Mg6Bi2PN (Fm-3m) | r²SCAN | B 65.4 GPa
Ba2TeF2 (I4/mmm) | r2SCAN+rVV10 | Ba-projected ⟨ω_ph⟩ 97 cm-1 | Te-projected ⟨ω_ph⟩ 82 cm-1 | F-projected ⟨ω_ph⟩ 227 cm-1
SrTaF7 (strontium tantalum fluoride) (P2_1/m), substitutional Er on the Sr site (ErSr) | r2SCAN with HSE06 band edges (remark: further charges may be stable) | number of unpaired non-4f electrons (q = +1) 0.00 | number of unpaired non-4f electrons (q = 0) 1
Ca-Ta-Ru compound CaTa2Ru3 (P4/mmm) | r²SCAN | ρλ along the worst axis 41.4 ×10⁻¹⁶ Ω m²
La8SiTe4S3 (R-3m) | r2SCAN+rVV10 | λ_dip (reflectance) 620 nm | R at the reflectance dip 20 %
Na2Si2O5 (P2_1/c), electrons in the conduction band | r2SCAN + spin-orbit coupling | S (600 K, doping 1e+18 cm⁻³) -495 uV/K | S (600 K, doping 1e+19 cm⁻³) -300 uV/K | S (600 K, doping 1e+20 cm⁻³) -127 uV/K
Ca2LaNbO6 (Pc), Cr on Nb's site | r2SCAN with HSE06 band edges | (0/+1) charge transition level above the VBM 1.48 eV | (0/+1) charge transition level below the CBM 3.63 eV
BaMnAsF (P4/nmm), at T = 600 K | r²SCAN | third-order force as a percentage of the second-order force for classical thermal displacements 30 | percent of heat-carrying phonon scattering due to four-phonon processes 12 | percent of lattice heat conduction due to interband phonon tunneling 4